Simulation summary

r²SCAN predicts that largely disordered Be<sub>3</sub>Ta deposited on amorphous HfO<sub>2</sub>, interfacial oxygen 2 nm⁻² (remark: a learned potential made the glass) has a vacuum work function of the separated metal slab of 4.289 eV and a W<sub>sep</sub> (unrelaxed) of 3.571 J m⁻².